Simulation summary

At the r2SCAN level, CoRh2InB (space group No. 123) shows a quadrupole coupling size (B) of 0.111 MHz and a highest NQR line (B) of 0.061 MHz.